DFT results

HSE06 run on MoAl2Ba3O8 (space group P-3m1, no. 164) finished: largest magnitude of the magnetisation integrated over one Mo-centred atomic sphere = 1.11 μB